Simulation summary

Mn₆MoTi₅ (Immm)
functional: DFT (r2SCAN)
E_coh per atom: 4.13 eV atom⁻¹
DOS at EF: 0.73 per eV per atom
unrenormalized Sommerfeld coefficient γ0: 20.6 mJ/(mol K²)
theoretical density: 6.89 g cm⁻³

AuCdCe (P6̄2m)
functional: DFT (r2SCAN)
E_coh per atom: 3.49 eV atom⁻¹
DOS at EF: 0.85 per eV per atom
unrenormalized Sommerfeld coefficient γ0: 6.00 mJ/(mol K²)
theoretical density: 10.13 g cm⁻³
spin-orbit-corrected formation energy per atom: -0.646 eV atom⁻¹

Li3CeU3Se8 (R-3m)
functional: r²SCAN+rVV10
E_coh per atom: 4.86 eV atom⁻¹
DOS at EF: 0.38 per eV per atom
unrenormalized Sommerfeld coefficient γ0: 13.5 mJ/(mol K²)
theoretical density: 6.49 g cm⁻³
spin-orbit-corrected formation energy per atom: -1.592 eV atom⁻¹

BiIn₇Sn₄ (C2/m)
functional: DFT (r2SCAN)
E_coh per atom: 2.64 eV atom⁻¹
DOS at EF: 0.46 per eV per atom
unrenormalized Sommerfeld coefficient γ0: 13.0 mJ/(mol K²)
theoretical density: 7.48 g cm⁻³
spin-orbit-corrected formation energy per atom: 0.037 eV atom⁻¹

Ga₂Ir₃Mg₂ (R3̄m)
functional: DFT (r2SCAN)
E_coh per atom: 4.78 eV atom⁻¹
DOS at EF: 0.42 per eV per atom
unrenormalized Sommerfeld coefficient γ0: 6.86 mJ/(mol K²)
theoretical density: 11.47 g cm⁻³
spin-orbit-corrected formation energy per atom: -0.412 eV atom⁻¹

Bi₃Sb₂ (Cm)
functional: r²SCAN+rVV10
E_coh per atom: 2.65 eV atom⁻¹
DOS at EF: 0.03 per eV per atom
unrenormalized Sommerfeld coefficient γ0: 0.35 mJ/(mol K²)
theoretical density: 8.58 g cm⁻³
spin-orbit-corrected formation energy per atom: 0.019 eV atom⁻¹

Mn₃PtTi₄ (Pmmm)
functional: DFT (r2SCAN)
E_coh per atom: 4.64 eV atom⁻¹
DOS at EF: 0.45 per eV per atom
unrenormalized Sommerfeld coefficient γ0: 8.56 mJ/(mol K²)
theoretical density: 8.27 g cm⁻³
spin-orbit-corrected formation energy per atom: -0.374 eV atom⁻¹

Ce₂CrNiS₅ (Cmc2₁)
functional: DFT (r2SCAN)
E_coh per atom: 5.06 eV atom⁻¹
DOS at EF: 0.45 per eV per atom
unrenormalized Sommerfeld coefficient γ0: 9.63 mJ/(mol K²)
theoretical density: 5.18 g cm⁻³

CaSr₂ (Cmcm)
functional: DFT (r2SCAN)
E_coh per atom: 1.90 eV atom⁻¹
DOS at EF: 0.44 per eV per atom
unrenormalized Sommerfeld coefficient γ0: 3.15 mJ/(mol K²)
theoretical density: 2.30 g cm⁻³

In₉Mg₂Sn (P4/mmm)
functional: DFT (r2SCAN)
E_coh per atom: 2.38 eV atom⁻¹
DOS at EF: 0.37 per eV per atom
unrenormalized Sommerfeld coefficient γ0: 10.6 mJ/(mol K²)
theoretical density: 6.62 g cm⁻³
spin-orbit-corrected formation energy per atom: -0.021 eV atom⁻¹

HfSc₂Zr₄ (R3m)
functional: DFT (r2SCAN)
E_coh per atom: 5.28 eV atom⁻¹
DOS at EF: 0.97 per eV per atom
unrenormalized Sommerfeld coefficient γ0: 16.10 mJ/(mol K²)
theoretical density: 6.36 g cm⁻³
spin-orbit-corrected formation energy per atom: 0.025 eV atom⁻¹

IMgPuSb (R3̄m)
functional: r²SCAN+rVV10
E_coh per atom: 3.38 eV atom⁻¹
DOS at EF: 0.45 per eV per atom
unrenormalized Sommerfeld coefficient γ0: 4.24 mJ/(mol K²)
theoretical density: 6.43 g cm⁻³
spin-orbit-corrected formation energy per atom: -0.878 eV atom⁻¹